Simulation summary

ordered GeSe0.5Te0.5 in Pm | r2SCAN+rVV10 | energy relative to the R3m order with 40% unlike pairs: 2.131 meV/atom